First-principles data

AM05 run on CuBiS2 (R3m) finished: volume of the conventional unit cell (hexagonal axes) = 278.5 Å³, number of atoms in the cell = 12, volume per atom = 23.21 Å³
GGA-PBEsol run on MgHfZrIn3 (I4/mmm) finished: cell volume V = 513.3 Å³, number of atoms in the cell = 24
r²SCAN run on ZrWGe (Pnma) finished: volume of the conventional unit cell (Z = 4) = 209.5 Å³
r²SCAN run on Y3BiS6 (P21/m) finished: volume of the conventional unit cell (Z = 2) = 480.6 Å³, volume per atom = 24.03 Å³
r²SCAN run on Na3Mg(CO3)2Cl (Fd-3) finished: volume of the conventional unit cell = 2744 Å³, number of atoms in the cell = 208
r²SCAN run on alpha-cristobalite silicon(IV) oxide finished: unit-cell volume (Z = 4) = 172.6 Å³, volume per atom = 14.38 Å³
PET-OMat-S (machine-learned potential) run on LiBeSb (P63mc) finished: unit-cell volume (Z = 2) = 102.2 Å³
r²SCAN run on Ba5Tl3O (P4/nmm) finished: conventional cell volume (18 atoms) = 667.1 Å³